Simulation summary

rhombohedral Ga4InP2As3 [R3m, rhombohedral] / DFT (r2SCAN) / cell volume V (hexagonal axes): 684.8 Å³ / number of formula units Z: 3 / volume per atom: 22.83 Å³
orthorhombic VZnO3 [Cmcm, orthorhombic] / DFT (PBEsol) / cell volume V: 277.9 Å³ / number of atoms in the cell: 20
SrCaAu2Si2 [P-3m1] / DFT (r2SCAN) / cell volume V: 139.3 Å³ / number of atoms in the cell: 6 / volume per atom: 23.21 Å³
cubic Ag7Nb [Im-3m, cubic] / GFN1-xTB (tight binding) / cell volume V (Z = 2): 293.7 Å³ / volume per atom: 18.35 Å³
orthorhombic SiGe [Iba2, orthorhombic] / DFT (r2SCAN) / cell volume V: 313.2 Å³ / number of formula units Z: 8 / volume per atom: 19.58 Å³
monoclinic ZrHf2C3 [C2/m, monoclinic] / DFT (PBEsol) / cell volume V: 297.2 Å³ / number of formula units Z: 4 / volume per atom: 12.38 Å³
hexagonal AlGaMn2O5 [P6_3/mmc, hexagonal] / PBE+U / cell volume V: 211.5 Å³ / number of formula units Z: 2
tetragonal GaZn2AgSe4 [I-42m, tetragonal] / PET-OMat-S+D3(BJ) (machine-learned potential) / cell volume V: 378.6 Å³ / number of atoms in the cell: 16
kyanite (Al2SiO5) / DFT (PBE) / cell volume V: 303.4 Å³ / number of formula units Z: 4
monoclinic HgCd3SSe2Te [Cm, monoclinic] / hybrid DFT (HSE06) / cell volume V: 473.7 Å³ / number of formula units Z: 2
tetragonal RhFr2F5 [P4/mmm, tetragonal] / DFT (PBEsol) / cell volume V: 180.6 Å³ / number of atoms in the cell: 8
kyawthuite (bismuth antimonate) / r2SCAN+D4 / cell volume V (Z = 4): 310.8 Å³ / volume per atom: 12.95 Å³
BaSrCaWO6 [Cm] / r2SCAN+rVV10 / cell volume V: 284.4 Å³ / number of atoms in the cell: 20
monoclinic HgMg2Se3 [Cc, monoclinic] / DFT (r2SCAN) / cell volume V: 654.7 Å³ / number of formula units Z: 4
Sb2SSeTe [R3m] / PBE+D3(BJ) / cell volume V (hexagonal axes): 402.2 Å³ / number of atoms in the cell: 15
Hf2ZrTiN4 [P2/m] / LAK / cell volume V: 92.08 Å³ / number of formula units Z: 1
orthorhombic Pb3SnRh2 [Fmm2, orthorhombic] / DFT (r2SCAN) / cell volume V (24 atoms): 517.6 Å³
La2MgS3 [P-3m1] / r2SCAN+rVV10 / cell volume V (Z = 1): 136.7 Å³ / volume per atom: 22.79 Å³
PtIn2 [Fm-3m] / DFT (PBEsol) / cell volume V (12 atoms): 257.5 Å³
monoclinic CdZn2Mg3O6 [Pm, monoclinic] / MACE-MPA-0 (machine-learned potential) / cell volume V (12 atoms): 155.9 Å³ / volume per atom: 12.99 Å³
tetragonal CuRu4Ta2Ti3 [P4mm, tetragonal] / DFT (PBEsol) / cell volume V (10 atoms): 145.8 Å³ / volume per atom: 14.58 Å³
monoclinic palladium selenite (PdSeO3) [P2_1/m, monoclinic] / HSE06+D3 / cell volume V (Z = 2): 148.4 Å³
monoclinic Al9Co2 [P2_1/c, monoclinic] / DFT (r2SCAN) / cell volume V (Z = 2): 323.2 Å³
trigonal In3P2As [P3m1, trigonal] / GFN1-xTB (tight binding) / cell volume V: 162.2 Å³ / number of formula units Z: 1 / volume per atom: 27.03 Å³